DFT results

| Compound | Space group | Functional | Remark | Result |
|---|---|---|---|---|
| tetragonal Au5SiSb | P4/mmm | MACE-MPA-0 (machine-learned potential) | - | volume of the unit cell (Z = 1) 135.1 Å³ |
| Zr6Ta4N5 | Amm2 | DFT (r2SCAN) | - | unit-cell volume (Z = 2) 439.5 Å³ |
| ZrTiO4 | I41/amd | MACE-MPA-0+D3(BJ) (machine-learned potential) | - | cell volume V (24 atoms) 300.4 Å³ |
| V2W2CN3 | Pmm2 | PET-OMAD-S (machine-learned potential) | - | unit cell volume (Z = 1) 74.98 Å³ |
| Heusler ScCu2Ga | - | DFT (PBE) | - | volume of the unit cell (Z = 4) 238.1 Å³ |
| orthorhombic Fr2FeSe2 | Ibam | r²SCAN+rVV10 | - | unit-cell volume 720.2 Å³; number of atoms in the cell 20 |
| tetragonal Mg4CuO5 | I4/m | DFT (PBEsol) | doubtful | unit cell volume 186.0 Å³; number of atoms in the cell 20 |
| cubic CaLaAuGa | F-43m | SCAN+rVV10 | - | unit cell volume (16 atoms) 397.7 Å³ |